Computed values

1. Sc-Pd-Au-Zn compound Sc₄PdAu₂Zn [#166]: r²SCAN plasma energy 4.29 eV, rms band velocity at the Fermi level 4.70 ×10⁵ m/s, product of electrical resistivity ρ and carrier mean free path λ 13.0 ×10⁻¹⁶ Ω m², minimum plasma frequency 3.83 eV, plasma frequency along the direction where it is highest 4.51 eV, ρλ along the most favorable axis 12.0 ×10⁻¹⁶ Ω m²
2. Ca-Rh-Zn compound CaRh₂Zn₃ [#191]: r²SCAN plasma energy 3.10 eV, rms band velocity at the Fermi level 4.28 ×10⁵ m/s, product of electrical resistivity ρ and carrier mean free path λ 23.8 ×10⁻¹⁶ Ω m², minimum plasma frequency 2.65 eV, plasma frequency along the direction where it is highest 3.86 eV, ρλ along the most favorable axis 18.3 ×10⁻¹⁶ Ω m²
3. Ce-Ni-In compound Ce₂Ni₂In [#127]: r²SCAN plasma energy 2.60 eV, rms band velocity at the Fermi level 2.04 ×10⁵ m/s, product of electrical resistivity ρ and carrier mean free path λ 15.6 ×10⁻¹⁶ Ω m², minimum plasma frequency 2.40 eV, plasma frequency along the direction where it is highest 2.96 eV, ρλ along the most favorable axis 12.5 ×10⁻¹⁶ Ω m²
4. Co-Ni compound Co₃Ni₁₃ [#38]: r²SCAN plasma energy 5.92 eV, rms band velocity at the Fermi level 3.30 ×10⁵ m/s, product of electrical resistivity ρ and carrier mean free path λ 7.73 ×10⁻¹⁶ Ω m², minimum plasma frequency 5.79 eV, plasma frequency along the direction where it is highest 6.16 eV, ρλ along the most favorable axis 6.71 ×10⁻¹⁶ Ω m²
5. Zr-Ni-Pd-Zn compound Zr₃NiPd₂Zn₃ [#189]: r²SCAN plasma energy 3.47 eV, rms band velocity at the Fermi level 3.30 ×10⁵ m/s, product of electrical resistivity ρ and carrier mean free path λ 14.5 ×10⁻¹⁶ Ω m², minimum plasma frequency 2.87 eV, plasma frequency along the direction where it is highest 4.44 eV, ρλ along the most favorable axis 9.76 ×10⁻¹⁶ Ω m²
6. La-Au-Zn compound La₃Au₃Zn₈ [#12]: r²SCAN plasma energy 3.40 eV, rms band velocity at the Fermi level 4.18 ×10⁵ m/s, product of electrical resistivity ρ and carrier mean free path λ 19.6 ×10⁻¹⁶ Ω m², minimum plasma frequency 2.53 eV, plasma frequency along the direction where it is highest 4.14 eV, ρλ along the most favorable axis 14.1 ×10⁻¹⁶ Ω m²
7. Ca12MgCu6 [Im-3]: r²SCAN plasma energy 2.58 eV, rms band velocity at the Fermi level 3.45 ×10⁵ m/s, product of electrical resistivity ρ and carrier mean free path λ 27.0 ×10⁻¹⁶ Ω m²
8. Ca-Mg-Au-Al compound Ca₂MgAu₃Al₄ [#115]: r²SCAN plasma energy 5.70 eV, rms band velocity at the Fermi level 7.29 ×10⁵ m/s, product of electrical resistivity ρ and carrier mean free path λ 11.5 ×10⁻¹⁶ Ω m², minimum plasma frequency 4.89 eV, plasma frequency along the direction where it is highest 6.06 eV, ρλ along the most favorable axis 10.0 ×10⁻¹⁶ Ω m²